Calculated properties

r2SCAN+rVV10 run on rhombohedral Th₆SrNa₆F₃₀ in R3̄, no. 148 finished: volume of the conventional unit cell (hexagonal axes) = 1806 Å³, number of formula units Z = 3
HSE06+D3 run on C16H8N2 in P-1 finished: volume of the unit cell = 274.1 Å³, number of atoms in the cell = 26, volume per atom = 10.54 Å³
r2SCAN+rVV10 run on rhombohedral MoMg₃O₆ in R3, no. 146 finished: conventional cell volume (hexagonal axes, Z = 3) = 310.2 Å³, volume per atom = 10.34 Å³
r2SCAN+rVV10 run on cubic Ag₂HgBr₄ (silver tetrabromomercurate(II)) in Fd3̄m, no. 227 finished: unit-cell volume = 1583 Å³, number of formula units Z = 8, volume per atom = 28.26 Å³